DFT results

crystal & symmetry & theory & remark & formation energy [eV per atom] \\
\hline
orthorhombic KAuSe & Cmcm, orthorhombic & LDA & doubtful: it relaxed to a cell whose proportions differ from the given one's by over 8% & -0.67 \\
Hg7S3Te4 & Imm2 & BLYP & doubtful: it includes the strain energy of another functional's geometry & -0.22 \\
triclinic Bi$_{12}$In$_{19}$IrO$_{48}$ & P$\bar{1}$, triclinic & r²SCANh & - & -1.49 \\
monoclinic La$_{3}$Y$_{2}$Si$_{5}$ & C2/m, monoclinic & r²SCAN & - & -0.79 \\